cubic HfNi₄Zn (F4̄3m) by r²SCAN -> cell volume 298.8 Å³, number of formula units Z 4
orthorhombic TlNbWO₆ (Ima2) by HSE -> volume of the conventional unit cell (36 atoms) 562.0 Å³